First-principles data

According to the RPA on the bulk modulus (on r2SCAN's orbitals), In2S2Te (I41md) has a RPA bulk modulus of 19.9 GPa.